DFT results

According to r²SCAN+rVV10, a-Sb23Se39Te38 (remark: a learned potential made the glass; its conductivities tend to be high) has a Cahill-Pohl minimum thermal conductivity at 300 K of 0.24 W/(m K), a Cahill-Pohl minimum thermal conductivity at high temperature of 0.24 W/(m K), a longitudinal speed of sound of 2.16 km/s and a transverse speed of sound of 1.14 km/s.

At the r²SCAN+rVV10 level, a-B35C56N9 (2.720 g/cm3) (remark: a learned potential made the glass) shows a Cahill-Pohl minimum thermal conductivity at 300 K of 1.9 W/(m K), a Cahill-Pohl minimum thermal conductivity at high temperature of 4.3 W/(m K), a longitudinal speed of sound of 13.2 km/s and a transverse speed of sound of 7.76 km/s.

According to r²SCAN+rVV10, a-Y0.9Hf0.1O1.55 (remark: a learned potential made the glass) has a Cahill-Pohl minimum thermal conductivity at 300 K of 0.93 W/(m K), a Cahill-Pohl minimum thermal conductivity at high temperature of 1.1 W/(m K), a longitudinal speed of sound of 5.51 km/s and a transverse speed of sound of 2.85 km/s.

According to r²SCAN+rVV10, a-C0.61Si0.33H0.06 (2.788 g/cm3) (remark: a learned potential made the glass) has a Cahill-Pohl minimum thermal conductivity at 300 K of 1.7 W/(m K), a Cahill-Pohl minimum thermal conductivity at high temperature of 2.9 W/(m K), a longitudinal speed of sound of 10.9 km/s and a transverse speed of sound of 6.70 km/s.